Crystal  Space group  Functional  Intrinsic resistivity at 300 K [μΩ cm]
Ti3CuB4  No. 47  r2SCAN  24.9